Computed values

Task: estimate the HSE06 + spin-orbit coupling result for BaLaAuTe₃ (space group Cmcm, #63).
Answer: S_undoped(600 K) with DOS scattering 542 uV/K and S_undoped(900 K) with DOS scattering 259 uV/K

Q: What does r²SCAN+rVV10 give for defect chalcopyrite magnesium gallium selenide (at a temperature of 600 K)?
A: The phononic part of the thermal conductivity is 3.1 W/mK, the isotopically pure lattice thermal conductivity is 3.2 W/mK, the κ_lat (grain size 100 nm) is 2.1 W/mK, the phononic thermal diffusivity is 1.9 mm²/s, the ρc_v is 1.62 MJ/(m³ K) and the heat-capacity-weighted anharmonic linewidth (% of frequency) is 1.9.

Task: estimate the r2SCAN result for technetium dioxide (space group P2₁/c, #14).
Answer: density of states effective mass for electrons 6.2 m_e, effective density of states at the conduction band edge at 300 K 3.9e+20 per cm³, splitting between the lowest CB and the next like-spin CB 0.00 eV, effective mass (holes) 2.1 m_e, hole DOS effective mass 4.4 m_e and Nv at 300 K 2.3e+20 per cm³

Task: estimate the HSE06 result for ZnCoRhO₄ (space group Imma, #74).
Answer: ω_max(Γ) in HSE06 without LO-TO splitting 692 cm⁻¹, maximum IR mode intensity calculated with HSE06 828 km/mol per formula unit, total IR intensity per unit volume (HSE06) 49.47 km/mol per Å³, fraction of the total IR intensity in the strongest line (HSE06) 24 % and frequency ω of the mode with the highest IR intensity at the HSE06 level 574 cm⁻¹

Q: What does r²SCAN-L give for Sr₂Cu₃GaSn₄ (space group P4̄m2, #115) (remark: doubtful)?
A: The DOS near EF (about ±0.2 eV) is 0.380 states/eV per atom.

Task: estimate the r²SCAN+U+rVV10 result for nickel tetrachloroaluminate (space group C2/c, #15).
Answer: b-axis electron effective mass 17 m_e

Q: What does r²SCAN+rVV10 give for C20H15N3O2 (space group P-1)?
A: The ΔHf is -0.1 eV atom⁻¹.

Q: What does r2SCAN give for forsterite (magnesium orthosilicate)?
A: The avg. on-site spring constant k of Mg is 172 N/m, the avg. on-site spring constant k of Si is 758 N/m and the avg. on-site spring constant k of O is 299 N/m.

Task: estimate the r2SCAN result for Mg3AgIn12 (space group P4/mmm).
Answer: plasma frequency 8.06 eV, rms Fermi velocity ⟨v_F²⟩^(1/2) 12.9 ×10⁵ m/s, electrical resistivity times electron MFP 10.3 ×10⁻¹⁶ Ω m², minimum plasma frequency 7.71 eV, Drude plasma energy (maximum over directions) 8.22 eV and electrical resistivity times electron mean free path (ρ·λ) for transport along the best axis 9.85 ×10⁻¹⁶ Ω m²

Task: estimate the HSE06 result for ScIrGa₂ (space group Cmcm, #63) (at 4.5 GPa).
Answer: min. optical phonon freq. at Γ (imag. as negative) 69.79 cm⁻¹

Task: estimate the r2SCAN result for MoRu2 (space group P63/mmc).
Answer: electronic DOS at the Fermi energy 1.11 per eV per atom

Task: estimate the r²SCAN+rVV10 result for Mo0.75W0.25Se2 on MoSe2.
Answer: binding energy Eb 17.3 meV/Å², van der Waals gap 3.54 Å and interface dipole 0.0149 eV

Task: estimate the r²SCAN+U result for NdFe3(BO3)4 (space group R32).
Answer: Neel point ignoring 4f magnetism 36 K, mean-field ordering temperature excluding 4f moments 61 K, Curie–Weiss temperature excluding 4f moments -101 K, magnon bandwidth 7.8 meV, max. magnon speed 3.0 km/s and velocity of the slowest spin waves 2.1 km/s

Task: estimate the r²SCAN+U result for KV(SO₄)₂ (space group C2/m, #12) (at a temperature of 300 K).
Answer: phonon frequency below which 90% of the heat is carried 377 cm⁻¹

Task: estimate the r²SCAN+rVV10 result for tetragonal Ga₂AsP (112) [zincblende (110)] covered by cubic AlSb (110).
Answer: work of separation 0.853 J/m^2, d_min (film–substrate) 2.41 Å and interface dipole -0.0614 eV

Q: What does r2SCAN give for IrPtZn4Si2 (space group P-6m2)?
A: The small-sphere absorption in water over the 400–700 nm range is 11 μm²/μm³ and the small-sphere absorption in water over the 700–1350 nm range is 6.1 μm²/μm³.

Q: What does r2SCAN give for LiNbO3-type magnesium titanate?
A: The ordinary index of refraction no (E ⊥ c) is 2.203 and the nc is 2.089.
Experiment gives MgTiO3 (geikielite, R-3) a refractive index of 2.31 (single crystal, in the basal plane, natural mineral) and a refractive index of 1.95 (single crystal, along c, natural mineral).

Q: What does r2SCAN give for Ti₂WSi₃C₆ (space group P3m1, #156) (in the unit cell of Hf₂WSi₃C₆)?
A: The DOS near EF (about ±0.4 eV) is 0.225 states/eV per atom.

Q: What does r2SCAN give for TiRu2RhAl2 (space group P4mm)?
A: The room-temperature resistivity is 8 uOhm cm.

Task: estimate the HSE06 result for KTl2InBr6 (space group R-3).
Answer: computed smallest valence-to-conduction band separation at the same k-point 3.85 eV, computed band gap including spin-orbit coupling 3.66 eV and computed direct gap Eg,dir with spin-orbit coupling included 3.81 eV

Q: What does r²SCAN + spin-orbit coupling give for BaCaBiI (space group R3̄m, #166)?
A: The r2SCAN band gap with spin-orbit coupling is 1.64 eV.

Q: What does r2SCAN give for RbPaNpO₆ (space group Imma, #74)?
A: The hull distance is 63 meV/atom, the cohesive energy of the solid is 6.36 eV atom⁻¹, the mass density is 6.15 g/cc and the ΔHf (incl. SOC) is -3.237 eV atom⁻¹.

Q: What does SevenNet-0 (machine-learned potential) give for ZrFe6P4 (space group P-6m2)?
A: The ΔHf is -0.7 eV atom⁻¹.

Task: estimate the r²SCAN shifted to the HSE06 gap result for Mg4ZrN4 (space group P-1).
Answer: computed absorption threshold measured from the band-gap energy 0.36 eV, threshold energy for direct absorption of 10 per micrometer 3.79 eV, direct absorption coefficient at 589 nm 0.00 per μm and ideal solar cell efficiency for a 0.5 μm thick absorber with direct absorption only 6.7 %

Task: estimate the r²SCAN+rVV10 result for FrCeS2 (space group P63/mmc).
Answer: CBM effective mass 0.76 m_e

Task: estimate the r2SCAN result for Hf3TiFe4 (space group P4/mmm).
Answer: net spin moment 0.0 μ_B/atom

Task: estimate the r2SCAN result for Ir at a substitutional site (IrFe) in ε-iron (substitution level 1/36) (remark: doubtful: it includes the strain energy of another functional's geometry).
Answer: substitutional energy -4.5 eV

Task: estimate the r²SCAN+rVV10 shifted to the HSE06 gap result for K6NbTlAs4 (space group Pnma).
Answer: computed absorption threshold measured from the band-gap energy 0.07 eV, threshold energy for direct absorption of 10 per micrometer 1.98 eV, direct absorption coefficient at 589 nm 18 per μm and ideal solar cell efficiency for a 0.5 μm thick absorber with direct absorption only 24.9 %

Q: What does r²SCAN+rVV10 give for Hg2ReO5 (space group P-1)?
A: The hull distance is 6 meV/atom, the cohesive energy of the solid is 4.16 eV atom⁻¹, the mass density is 7.99 g/cc and the ΔHf (incl. SOC) is -1.176 eV atom⁻¹.

Task: estimate the r²SCAN+rVV10 and r²SCAN result for MgInGaSe₄ (space group I4̄, #82).
Answer: k²_max (thickness-shear mode) 1.6 %, maximum e31,f 0.23 C/m² and (e31,f²/ε)_max 0.63 GPa

Task: estimate the r2SCAN result for Mg2PtAl3 (space group P63/mmc).
Answer: ΔHf -0.5 eV atom⁻¹

Task: estimate the vdW-DF3-opt2 result for Na₇Co₂O₆ (space group C2/c, #15) (remark: in its own antiferromagnetic order).
Answer: net spin moment 0.0 μ_B/atom